formula; space group; method; result
In2Sn; C2/m; SOGGA11; "unit cell volume 330.9 Å³; number of formula units Z 4"
Ti4InC2; Cmcm; r²SCAN; cell volume (28 atoms) 388.6 Å³
PbNaSb; P6_3mc, #186; PBEsol; "unit-cell volume 189.4 Å³; number of formula units Z 2; volume per atom 31.57 Å³"
Al3Zr2NbN6; P3m1, #156; r²SCAN; unit cell volume (Z = 1) 120.6 Å³
MnTaO3F; Pmn21; r2SCAN+U; unit cell volume (Z = 2) 146.6 Å³
Ni3Th3As4; I-43d, #220; r²SCAN; cell volume V (40 atoms) 776.0 Å³
Mn2TaGe; Fm-3m, #225; CHGNet 0.3.0 (machine-learned potential); conventional cell volume (Z = 4) 212.0 Å³
SiSCl2; C2/m; rVV10; "cell volume V (16 atoms) 365.8 Å³; volume per atom 22.86 Å³"
CuNiPd; I4mm, #107; EAM (force field); "unit cell volume 76.29 Å³; number of atoms in the cell 6"
Sn3Ca4O10; I4/mmm, #139; rigid-ion Morse (force field); unit cell volume (34 atoms) 450.4 Å³
ordered Ba0.5Sr0.5Al2O4; P-31m, #162; PBEsol; volume of the conventional unit cell (14 atoms) 189.4 Å³
AlScGaInO6; Cm, #8; PBEsol; "unit cell volume 236.2 Å³; number of formula units Z 2"
Ag3Sb; P-6m2, #187; vdW-DF2; unit-cell volume (Z = 1) 94.29 Å³
AsSAt; P2_1/m, #11; LDA; cell volume V (Z = 2) 173.5 Å³
Cd4As3P5; P2, #3; r²SCAN; "unit-cell volume 282.1 Å³; number of formula units Z 1"
Au2Na4CTe; Amm2, #38; PBE+D3(BJ); volume of the unit cell (Z = 2) 365.9 Å³
Sc2Y2Si3; P-6m2, #187; PBEsol; "unit-cell volume 172.1 Å³; number of formula units Z 1"
AlVC2; P3m1, #156; r²SCAN; unit-cell volume (Z = 1) 43.57 Å³
MgCaSe2; P4/mmm, #123; optB88-vdW; "unit cell volume 95.63 Å³; number of atoms in the cell 4"
AlNb2W; P4/mmm, #123; PET-OMAD-S (machine-learned potential); unit cell volume (Z = 1) 66.20 Å³
CdMg7; P-6m2, #187; PBEsol; "unit cell volume 174.9 Å³; number of formula units Z 1"
Sn2GePb; P3m1; PBEsol; cell volume (4 atoms) 132.6 Å³
YCaNO; P4/mmm, #123; B1WC; conventional cell volume (4 atoms) 55.67 Å³
AgKRbI3; P2_1/m, #11; r2SCAN+rVV10; "cell volume V 497.4 Å³; number of formula units Z 2"
AgLuTe2; P-3m1, #164; r2SCAN+rVV10; "unit-cell volume 109.8 Å³; number of atoms in the cell 4"
CuGeF5; Immm, #71; r²SCAN; "unit cell volume 183.3 Å³; number of formula units Z 2"
half-Heusler SnRhNb; -; PBE; "unit cell volume 238.1 Å³; number of atoms in the cell 12"
B1 KI; -; PBEsol; "unit-cell volume 345.2 Å³; number of formula units Z 4"
Fe4W; I4/mmm, #139; HSE06; "unit cell volume 130.4 Å³; number of atoms in the cell 10; volume per atom 13.04 Å³"
ZrTiO4; I41/amd; PET-OMAD-S (machine-learned potential); "cell volume V 292.0 Å³; number of atoms in the cell 24; volume per atom 12.17 Å³"
NbCr3N4; P4/mmm, #123; PBE; "conventional cell volume 76.35 Å³; number of formula units Z 1"
CuSr2; C2/m, #12; r²SCAN; "volume of the conventional unit cell 452.4 Å³; number of atoms in the cell 12; volume per atom 37.70 Å³"